DFT results

formula & symmetry & system & functional & remark & result \\
\hline
CdSb-type ZnSb & - & vacancy on the Zn sublattice ($\mathrm{V_{Zn}}$), in the growth that favours it most & r²SCAN with HSE06 band edges & further charges may be stable & formation energy with Fermi level at valence band top (charge 0) 0.89 eV; formation energy with Fermi level at valence band top (charge -1) 0.90 eV; formation energy with Fermi level at valence band top (charge -2) 0.91 eV \\
Co$_{2}$FeGeO$_{6}$ & R3, no. 146 & - & r²SCAN+U and HSE06 & - & strongest infrared line 530 cm-1; strongest infrared line's intensity 2805 km/mol; total infrared intensity 7223 km/mol; highest polar longitudinal frequency 715 cm-1 \\
Co$_{2}$RuGaC & P4/mmm, no. 123 & - & r²SCAN+SOC & - & orbital moments (spins along c, C) -0.003 μB; orbital moments (spins along a, Co) 0.034 μB; orbital moments (spins along a, C) 0.001 μB \\
CeIrIn$_{5}$ & P4/mmm, no. 123 & - & DFT (r2SCAN) & - & states at Fermi level with spin-orbit coupling 0.49 per eV per atom \\
Te2Se & R3m & +2.4% biaxial strain in the (0001) plane, other dimensions held & r²SCAN+D3(BJ) & - & energy relative to the unstrained cell 9.242 meV/atom; mean in-plane stress, positive in tension 1.945 GPa \\
Tl$_{3}$(SeH)$_{4}$ & P$\bar{1}$, no. 2 & - & r²SCAN+rVV10 & - & absorption of a small sphere in water (400 to 700 nm) 13 μm²/μm³; absorption of a small sphere in water (700 to 1350 nm) 7.1 μm²/μm³ \\
Gd3Si5 on Si(001), with segregated Hf & - & - & DFT (r2SCAN) & - & interface energy 0.75 J/m² \\
Ga$_{2}$S$_{3}$ & Imm2, no. 44 & Ga self-interstitial ($\mathrm{Ga_{i}}$), in the growth that favours it most & r²SCAN with HSE06 band edges & - & formation energy with Fermi level at valence band top (charge +3) -1.06 eV; formation energy with Fermi level at valence band top (charge +2) 0.16 eV; formation energy with Fermi level at valence band top (charge +1) 1.09 eV; formation energy with Fermi level at valence band top (charge 0) 3.28 eV; formation energy with Fermi level at valence band top (charge -1) 4.99 eV; formation energy with Fermi level at valence band top (charge -2) 8.03 eV \\